Simulation summary

## tetragonal ordered CaCdSi₀.₂₅Ge₀.₇₅ (I4mm)
r²SCAN+SOC results
formation energy from the elements: -0.5 eV per atom

## orthorhombic TlTaS₃ (Pnma)
r2SCAN results
constant-volume specific heat (Cv, 298 K): 0.239 kJ/(kg K)